- SrCuSbOSe2 in P21/m, monoclinic: r2SCAN shifted to the HSE06 gap RI (long-wavelength limit) 2.97, electronic contribution to the dielectric constant 8.82, RI at 589 nm 3.74, Δn (long-wavelength limit) 0.859, Δn(589 nm) 1.766, direct-transition absorption onset at α = 1 × 10⁴ cm⁻¹ 2.01 eV
- 2H-tin disulfide, hole-type charge carriers: r2SCAN+SOC thermopower S with 1e+18 carriers/cm³ at 600 K 774 μV/K, thermopower S with 1e+19 carriers/cm³ at 600 K 576 μV/K, thermopower S with 1e+20 carriers/cm³ at 600 K 379 μV/K, thermopower S with 1e+21 carriers/cm³ at 600 K 198 μV/K
- Cu2AgZn2Al2 in C2/m, monoclinic: r2SCAN DOS(EF) 0.28 per eV per atom
- Na2Mg2RuH8 in Pbam, orthorhombic: r2SCAN average net Bader charge per Na atom 0.85 e, average net Bader charge per Mg atom 1.67 e, average net Bader charge per Ru atom -0.19 e, average net Bader charge per H atom -0.61 e
- PbTe (110) (Fm-3m)/Y2SiO5 (20-1) (C2/c) stack, lattice match 3: r2SCAN+rVV10 ideal work of separation 0.685 J/m2, shortest nearest-neighbor distance across the interface 2.33 Å, interface dipole 0.992 eV
- Sc2FeAgC in P4/mmm, tetragonal: r2SCAN σ_abs/V for a small spherical nanoparticle in water at λ = 400–700 nm 19 μm²/μm³, σ_abs/V for a small spherical nanoparticle in water at λ = 700–1350 nm 8.8 μm²/μm³
- YScPdZn in F-43m, cubic: r2SCAN dNN(Sc–Pd) 2.97 Å, dNN(Y–Pd) 2.97 Å, dNN(Y–Zn) 2.97 Å
- Si2N2O in Cmc21, Al on Si's site next to C on N's site: r2SCAN E_rel (lowest found at r = 3.21 Å, q = -2, zero at the nearest pair) -0.84 eV, E_rel (lowest found at r = 3.23 Å, q = -2, zero at the nearest pair) -0.84 eV, E_rel (lowest found at r = 3.47 Å, q = -2, zero at the nearest pair) -0.83 eV, E_rel (lowest found at r = 3.89 Å, q = -2, zero at the nearest pair) -0.90 eV, E_rel (lowest found at r = 3.9 Å, q = -2, zero at the nearest pair) -0.90 eV